Calculated properties

Crystal  Space group  Functional  Unit cell volume (Z = 8) [Å³]
LuB$_3$  #51  r2SCAN meta-GGA  320.3